r2SCAN+rVV10 gives RbK2Au3P2 [R-3m] a unit cell volume (hexagonal axes, Z = 3) of 633.6 Å³.